Computed values

r2SCAN+U run on Mg₁₄MnO₁₆Zn (space group No. 47), calculated at 600 K finished: median phonon MFP for thermal transport = 88 nm, median group velocity of heat-carrying phonons = 5.8 km/s, median relaxation time τ of the heat carriers = 17 ps